{"formula": "CaB₃O₃(OH)₅·H₂O", "sg": "#2", "case": "(212) slab, H termination above OH (out of BO₃H₃), CaOH₂ (out of CaBO₃H₂), a half-occupied layer of O, H, a half-occupied layer of O, BO₂ (out of CaBO₃H₂), BO, BO₃H₃, 2 H, BO₂H₂ (out of BO₃H₃), BO, CaBO₃H₂, 2 O and H", "xc": "r2SCAN+rVV10", "surface energy [J/m2]": 0.56}
{"formula": "GaAs channel with an amorphous Al₂Si₂O₇ dielectric", "xc": "DFT-r2SCAN", "remark": "a learned potential made the glass; this method failed its lab check", "gate insulator density ρ_ins [g/cc]": 2.375, "relative permittivity of the insulating film at optical frequencies": 2.264}